- PdPbI6 (space group R-3m): LDA unit cell volume (hexagonal axes, 24 atoms) 901.8 Å³, volume per atom 37.57 Å³
- Sn3S5Se (space group P3m1, #156): r²SCAN+rVV10 unit cell volume (9 atoms) 211.8 Å³
- YNi2B2 (space group Fddd, #70): r²SCAN unit-cell volume (40 atoms) 489.3 Å³
- niobium subnitride (Nb2N) (space group Pnnm, #58): r²SCAN conventional cell volume (Z = 2) 80.76 Å³, volume per atom 13.46 Å³
- moissanite-6H (carborundum): PET-OMat-S (machine-learned potential) cell volume V (Z = 6) 125.8 Å³
- Zn6S2Te3Se (space group P1, #1): SevenNet-l3i5+D3(BJ) (machine-learned potential) unit-cell volume (Z = 1) 290.2 Å³, volume per atom 24.19 Å³
- Ag2CuSn (space group Pm): PET-MAD-S 1.6 (machine-learned potential) unit-cell volume 277.1 Å³, number of formula units Z 4, volume per atom 17.32 Å³
- rock-salt ScN (space group Fm-3m): MACE-MPA-0 (machine-learned potential) unit cell volume 92.12 Å³, number of formula units Z 4
- Pb3SeTe2 (space group Immm, #71): LDA unit cell volume 372.1 Å³, number of atoms in the cell 12
- WRuIrRh (space group F222, #22): HSE volume of the unit cell 224.2 Å³, number of atoms in the cell 16
- Ba2AuInO4 (space group P4/mmm, #123): MACE-MPA-0 (machine-learned potential) unit-cell volume 153.1 Å³, number of formula units Z 1, volume per atom 19.14 Å³
- Li3V4B10F2 (space group R-3m, #166): GGA-PBEsol cell volume (hexagonal axes, Z = 3) 461.7 Å³
- CdMg3O4 (space group P-4m2): MACE-MPA-0 (machine-learned potential) unit cell volume (8 atoms) 106.1 Å³
- NaPuTeSe (space group R3m): r²SCAN+rVV10 unit cell volume (hexagonal axes) 351.2 Å³, number of formula units Z 3
- thallous chloride (TlCl) (space group Cmcm, #63): SCAN cell volume (Z = 4) 242.7 Å³, volume per atom 30.34 Å³
- Al (space group Fm-3m): rev-vdW-DF2 conventional cell volume 66.37 Å³, number of atoms in the cell 4